Compound & Symmetry & Method & Remark & Bulk/shear modulus ratio & Longitudinal acoustic velocity [km s⁻¹] & Shear-wave speed cs [km s⁻¹] & Average sound velocity [km s⁻¹] & Debye temperature θD [K] & Minimal lattice thermal conductivity (k_min) [W/m·K] \\
\hline
Mn1 O6 Rh1 Sn1 & P4₂nm, tetragonal & r2SCAN+U & - & 2.36 & 7.46 & 3.88 & 4.34 & 588 & 1.8 \\
Er1 O2 Rb1 & R3̄m, rhombohedral & DFT-r2SCAN & - & 1.67 & 4.85 & 2.79 & 3.10 & 362 & 0.89 \\
Pd7 Si4 Y3 & C2/m, monoclinic & DFT-r2SCAN & metallic, and in good metals electrons carry most of the heat & 2.32 & 5.26 & 2.75 & 3.08 & 356 & 0.90 \\
Br2 Cl1 In1 & C2, monoclinic & r2SCAN+rVV10 & - & 1.84 & 2.55 & 1.43 & 1.59 & 154 & 0.32 \\
Cr2 O5 Ti1 & C2/c, monoclinic & r2SCAN+U & - & 1.82 & 8.65 & 4.87 & 5.42 & 744 & 2.2 \\
O6 Pd1 Sr2 Te1 & C2/m, monoclinic & DFT-r2SCAN & - & 2.78 & 5.44 & 2.68 & 3.01 & 373 & 1.0 \\
Mn1 Ru2 V5 & I4/mmm, tetragonal & DFT-r2SCAN & metallic, and in good metals electrons carry most of the heat & 1.44 & 5.84 & 3.50 & 3.88 & 491 & 1.3 \\
NaAuBr₄·2H₂O & Pnma, orthorhombic & r2SCAN+rVV10 & - & 2.63 & 2.47 & 1.24 & 1.39 & 158 & 0.40 \\
Bi6 Ca4 Rh7 & Im3̄m, cubic & DFT-r2SCAN & metallic, and in good metals electrons carry most of the heat & 1.84 & 4.11 & 2.31 & 2.57 & 277 & 0.64 \\
MnGa2Se3S & P1 & DFT-r2SCAN & - & 1.83 & 3.93 & 2.21 & 2.46 & 252 & 0.55 \\
Ga1 In2 Ir2 & Immm, orthorhombic & DFT-r2SCAN & metallic, and in good metals electrons carry most of the heat & 2.51 & 4.37 & 2.23 & 2.50 & 284 & 0.72 \\
La2 O4 Sr1 & Pnma, orthorhombic & DFT-r2SCAN & - & 1.97 & 4.84 & 2.66 & 2.97 & 346 & 0.87 \\
Na1 S2 Tl1 & R3̄m, rhombohedral & DFT-r2SCAN & - & 2.26 & 3.66 & 1.93 & 2.16 & 229 & 0.53 \\
Pt5 Ti3 & Ibam, orthorhombic & DFT-r2SCAN & metallic, and in good metals electrons carry most of the heat & 2.86 & 4.63 & 2.26 & 2.54 & 304 & 0.82 \\
N7 Ru2 Sr5 & P1̄, triclinic & DFT-r2SCAN & - & 2.04 & 4.98 & 2.71 & 3.02 & 348 & 0.87 \\
Ba2 In6 Ni1 Rh1 & R3̄m, rhombohedral & DFT-r2SCAN & metallic, and in good metals electrons carry most of the heat & 1.98 & 3.79 & 2.08 & 2.32 & 231 & 0.49 \\